Computed values

Within HSE (25% exact exchange in Si, 33% in Ge), Si:Ga ([Ga] = 10^20.3 cm⁻³) grown at 1200 °C is found to have an acceptor level E_A of 0.0513 eV.
A N substitutional on C (N_C) (4-fold site) in InAl₃C₃ (P6̄m2) (1 in 12) was studied in PET-OMAD-S (machine-learned potential), where its substitution energy E_sub equals -3.00 eV.